Within r²SCAN, Co4Zn (space group P41212) is found to have a magnetic moment of 6.92 μB/formula unit.
HfNb2C2 (space group R-3m) was studied in r²SCAN, where its magnetic moment per formula unit equals 0.00 μB.
KTi5O4 (space group P63mc) was studied in r2SCAN+rVV10, where its total magnetic moment equals 0.00 μB/formula unit.
Sc2ZrCu3 (space group Cmmm) was studied in r²SCAN, where its net magnetic moment per formula unit equals 0.00 μB.
Within GGA-PBEsol, K2MnF4 (space group Fmmm) is found to have a net moment of 0.00 μB/formula unit.
Rb6(TeO3)TeF2 (space group Cm) was studied in r²SCAN, where its total spin moment equals 0.00 μB per formula unit.
LiSc4Zn3 (space group I4/mmm) was studied in r²SCAN, where its net magnetic moment equals 0.00 μB/formula unit.
TcO(SO4) (space group C2/c) was studied in r²SCAN, where its magnetic moment equals 0.00 μB/formula unit.
Within r2SCAN+rVV10, Ag3Sn (space group P63/mmc) is found to have a total spin moment per formula unit of 0.00 μB.
Ti2Si2O7 (space group C2/m) was studied in GGA-PBEsol, where its net moment equals 0.00 μB per formula unit.
Fe15GaGe4 (space group P4/mmm) was studied in r²SCAN, where its total spin moment equals 38.26 μB per formula unit.
Tl2CaO4 (space group Fd-3m) was studied in r2SCAN+rVV10, where its magnetic moment equals 0.00 μB per formula unit.
ZrGe2 (space group Cmcm) was studied in r2SCAN+rVV10, where its net magnetic moment equals 0.00 μB per formula unit.
Within r²SCAN, La4Sn9Ge (space group Amm2) is found to have a net moment of 0.00 μB/formula unit.
MnFe2Pd4Co5 (space group Pmm2) was studied in LDA (remark: another spin order may be lower), where its magnetic moment per formula unit equals 18.51 μB.
TaMo3PdHg (space group P2/m) was studied in r²SCAN, where its total magnetic moment equals 0.00 μB per formula unit.
CuFeRh2O5 (space group P-6m2) was studied in r2SCAN+U (remark: the magnetic order is undecided), where its magnetic moment equals 0.00 μB per formula unit.
In3SnO6 (space group R-3) was studied in r²SCAN, where its total magnetic moment equals 0.00 μB per formula unit.
Sc6Ni13Pt3Si7 (space group R3m) was studied in r²SCAN (remark: the magnetic order is undecided), where its magnetic moment equals 0.97 μB/formula unit.
Within HSE, MnI3 (space group P63/mcm) (remark: another spin order may be lower) is found to have a total magnetic moment of 4.0 μB/formula unit.
Within r²SCAN, NaYPd6B (space group F-43m) is found to have a net moment per formula unit of 0.00 μB.
Within r2SCAN+D4, AsO2Cl3 (space group Cc) is found to have a net magnetic moment of 0.00 μB/formula unit.
Sr4TiRuO8 (space group Cmmm) was studied in r²SCAN, where its total spin moment equals 0.00 μB/formula unit.
Zn2AlVN4 (space group I-4) was studied in r²SCAN, where its magnetic moment equals 0.00 μB/formula unit.